First-principles data

We ran r²SCAN on RhZnAl2 (P63mc) and found that its unit-cell volume (8 atoms) is 119.8 Å³ and its volume per atom is 14.97 Å³.

We ran r2SCAN+rVV10 on YI2Cl (C2/m) and found that its unit-cell volume is 638.9 Å³ and its number of formula units Z is 4.

When HfZrTiO6 (P3m1) is calculated with r2SCAN+D3(BJ), the unit-cell volume (Z = 1) is 119.1 Å³.

We ran r²SCAN on RbK2WS4 (I-42m) and found that its unit-cell volume (16 atoms) is 475.1 Å³ and its volume per atom is 29.69 Å³.

We ran PBEsol on Y3In3Se2S4 (P1) and found that its unit-cell volume (Z = 1) is 306.9 Å³.

We ran MACE-MPA-0 (machine-learned potential) on Na2TaBiO6 (Fm-3m) and found that its unit-cell volume (40 atoms) is 551.3 Å³ and its volume per atom is 13.78 Å³.

When LaRh2Sn2 (P4/nmm) is calculated with PBE, the unit-cell volume (10 atoms) is 222.3 Å³ and the volume per atom is 22.23 Å³.

When Ba2CuPd3Zn4 (C222) is calculated with HSE06, the unit-cell volume is 431.8 Å³ and the number of atoms in the cell is 20.

We ran r²SCAN on Li3PO4 (lithium phosphate) (P63mc) and found that its unit-cell volume is 153.3 Å³, its number of atoms in the cell is 16 and its volume per atom is 9.580 Å³.

When PbMg4SeTe4 (I4/mmm) is calculated with HSE06, the unit-cell volume is 535.3 Å³, the number of atoms in the cell is 20 and the volume per atom is 26.77 Å³.

We ran TM on VMo5Ge2 (P-4m2) and found that its unit-cell volume (Z = 1) is 117.4 Å³.

We ran r2SCAN+rVV10 on Cd(H2PO2)2 (cadmium hypophosphite) (C2/c) and found that its unit-cell volume (44 atoms) is 514.8 Å³.

When Mg3HgAg2 (P4/mmm) is calculated with r²SCAN, the unit-cell volume is 112.3 Å³, the number of formula units Z is 1 and the volume per atom is 18.72 Å³.

We ran PBE on B1 lithium hydride and found that its unit-cell volume (Z = 4) is 64.66 Å³.

When VNbSe4 (Pmma) is calculated with r²SCAN, the unit-cell volume is 443.8 Å³ and the number of formula units Z is 2.

We ran r²SCAN on MgCu4Sb (F-43m) and found that its unit-cell volume is 350.9 Å³ and its number of formula units Z is 4.